According to HSE06 hybrid DFT, Sc2OsPd (P4/mmm) (on the lattice of Sc2OsNi) has an elastic tensor component C33 of 298.4 GPa, an elastic tensor component C44 of 72.94 GPa, a polycrystalline Poisson's ratio ν (Hill average) of 0.301, a longitudinal wave speed cL in a polycrystal of 5.451 km/s, a polycrystalline shear wave velocity of 2.908 km/s and a θD from elastic constants of 382.9 K.